DFT (PBEsol) gives LiAlTe$_2$ (I$\bar{4}$2d, no. 122) (using the LiGaTe$_2$ cell parameters) an avg. NN distance r$_{NN}$ of 2.649 Å and a ⟨d$_{NN}$⟩ (Al site, 4-fold coordination) of 2.622 Å.
DFT (PBEsol) predicts that Fe$_2$CoNi$_2$(10$\bar{1}$1) surface (R$\bar{3}$m, no. 166) (film 6.4 angstroms in thickness) has a work function Φ of 4.73 eV.
r2SCAN+rVV10 shifted to the HSE06 gap gives YIn2GaBr6 (R3) a long-wavelength refractive index of 2.11, an optical dielectric constant of 4.47, a RI at 589 nm of 2.22, a double refraction at long wavelengths of 0.069, a Δn at 589 nm of 0.081 and an Abbe coefficient of 14.
PET-OMAD-S (machine-learned potential) gives SnGeSi4 (P3m1) a lowest optical-branch frequency at the BZ center (negative for an imaginary mode) of 34.25 cm-1.